{"compound": "Pt6CrV", "space_group": "#123", "method": "r2SCAN", "unit cell volume [Å³]": 118.5, "number of atoms in the cell": 8, "volume per atom [Å³]": 14.81}
{"compound": "Ag4Pt4CoFe3", "space_group": "#25", "method": "PBE", "unit cell volume [Å³]": 182.4, "number of atoms in the cell": 12}
{"compound": "VIn3O4", "space_group": "#44", "method": "HSE06", "unit cell volume [Å³]": 308.1, "number of formula units Z": 2, "volume per atom [Å³]": 19.26}
{"compound": "LaScS3", "space_group": "Pnma", "method": "r2SCAN", "volume of the conventional unit cell [Å³]": 433.4, "number of formula units Z": 4, "volume per atom [Å³]": 21.67}
{"compound": "Ba2SbAt", "space_group": "R-3m", "method": "r²SCAN+rVV10", "unit cell volume (hexagonal axes, Z = 3) [Å³]": 558.8}
{"compound": "Bi2Au4S", "space_group": "#11", "method": "r²SCAN+rVV10", "cell volume [Å³]": 307.2, "number of atoms in the cell": 14}
{"compound": "Sn3TaSe8", "space_group": "#10", "method": "PBE+D3(BJ)", "unit cell volume [Å³]": 300.6, "number of atoms in the cell": 12, "volume per atom [Å³]": 25.05}
{"compound": "SnCo4U", "space_group": "#216", "method": "PBEsol", "cell volume V [Å³]": 322.7, "number of formula units Z": 4, "volume per atom [Å³]": 13.44}
{"compound": "Nd6PuO12", "space_group": "R-3", "method": "r2SCAN", "volume of the unit cell (hexagonal axes) [Å³]": 896.6, "number of atoms in the cell": 57, "volume per atom [Å³]": 15.73}
{"compound": "MoBaSe3", "space_group": "#221", "method": "WC", "unit cell volume [Å³]": 124.1, "number of formula units Z": 1, "volume per atom [Å³]": 24.82}
{"compound": "ScBi3O6", "space_group": "#148", "method": "HSE06", "unit-cell volume (hexagonal axes) [Å³]": 970.8, "number of formula units Z": 6}
{"compound": "AuNi3", "space_group": "R-3m", "method": "EAM (force field)", "cell volume V (hexagonal axes) [Å³]": 153.0, "number of formula units Z": 3}
{"compound": "A-type scandium(III) oxide", "method": "PET-MAD-S 1.6+D3(BJ) (machine-learned potential)", "unit-cell volume [Å³]": 54.48, "number of formula units Z": 1}
{"compound": "RhPt", "space_group": "#166", "method": "PBEsol", "unit-cell volume (hexagonal axes) [Å³]": 85.57, "number of formula units Z": 3, "volume per atom [Å³]": 14.26}
{"compound": "InN", "space_group": "F-43m", "method": "LDA", "unit cell volume [Å³]": 119.8, "number of formula units Z": 4, "volume per atom [Å³]": 14.97}
{"compound": "bytízite (Cu3SbSe3)", "method": "PBE", "unit cell volume (Z = 4) [Å³]": 596.7, "volume per atom [Å³]": 21.31}